Simulation summary

crystal, space group, case, theory, remark, surface energy [J/m2], measured
niccolite (nickel arsenide), -, "(11-20) slab, 5.4 Å film", PET-OMat-S (machine-learned potential), -, 0.99, -
α-diplatinum silicide, -, (112) slab, r2SCAN, -, 1.52, -
PbHfO4, P-421m, (100) surface, r2SCAN+rVV10, -, 1.47, -
MgPt8Ag, "C2/m, monoclinic", (001) slab, PBE, -, 1.17, -
La2BiO2, I4/mmm, (105) surface, r2SCAN, -, 0.89, -
TiSb2 (titanium diantimonide), "I4/mcm, tetragonal", "(101) slab, 8.8 Å film", MACE-MPA-0 (machine-learned potential), -, 0.80, -
In3PAs2, "P3m1, trigonal", "(11-20) slab, 6.4 Å film", PET-OMAD-S (machine-learned potential), -, 0.60, -
AgAl4, C2/m, "(100) surface, 8.2 Å film", PBEsol, -, 1.01, -
GeSc2SeTe3, Imm2, "(010) surface, 14.5 Å film", LDA, doubtful: it includes the strain energy of another functional's geometry, 0.44, -
Al3As2Bi, "I-4m2, tetragonal", "(100) slab, 6.2 Å film", RPBE, doubtful: it includes the strain energy of another functional's geometry, 0.48, -
LaNi2Cu3, P6/mmm, "(11-21) surface, no spin", r2SCAN, -, 1.52, -
Yb4Sb2O, I4/mmm, (110) surface, r2SCAN+rVV10, -, 1.06, -
ScSiTe, "Cmcm, orthorhombic", (010) slab, PBE, -, 0.01, -
Cs3CaSnCl7, I4mm, (001) surface, r2SCAN+rVV10, -, 0.15, -
Mn2AlSb, "P2_1, monoclinic", "(001) slab, 14.8 Å film", r2SCAN, doubtful: it includes the strain energy of another functional's geometry, 0.57, -
La2Ir3Ge, "R-3m, rhombohedral", (0001) slab, r2SCAN, -, 1.16, -
Al3AsSb2, "Imm2, orthorhombic", "(010) slab, 6.4 Å film", PBE+D3(BJ), doubtful: it includes the strain energy of another functional's geometry, 0.82, -
CaPtSi3, I4mm, (112) surface, r2SCAN, -, 1.09, -
MgO (magnesium oxide), -, "(001) slab, 8.5 Å film", LDA (VWN), doubtful: it includes the strain energy of another functional's geometry, 1.24, "surface energy 1.2 J/m² ((001) face, extrapolated to 0 K)"
PaON, "P4/nmm, tetragonal", (103) slab, r2SCAN, perhaps lowered by a distortion, 0.92, -
AuBe2, "Fd-3m, cubic", "(111) slab, another cut", PBE, -, 1.50, -
C11b Ti2Pd, -, "(110) slab, 6.6 Å film", PBE, -, 1.96, -
bcc Fe, Im-3m, "(110) surface, 13.8 Å film", MACE-MPA-0 (machine-learned potential), -, 2.33, "Fe (δ, Im-3m): mean surface energy 2.08 J/m² (polycrystal)"
Hg2AsI, R3m, "(11-20) surface, 8.9 Å film", PET-OMAD-S (machine-learned potential), -, 0.08, -